Calculated properties

Formula	Symmetry	Method	Result
Ga₂Al₂InP₃As₂	Cm	r2SCAN meta-GGA	volume of the unit cell 446.4 Å³; number of formula units Z 2
Pt2Al3Si	Pn-3m	r2SCAN+rVV10	volume of the unit cell (12 atoms) 198.7 Å³; volume per atom 16.56 Å³
Ga₇Li₂	C2/m	r2SCAN meta-GGA	volume of the unit cell (36 atoms) 678.6 Å³; volume per atom 18.85 Å³
CrV	Fd3̄m	r2SCAN+rVV10	volume of the unit cell (Z = 8) 192.8 Å³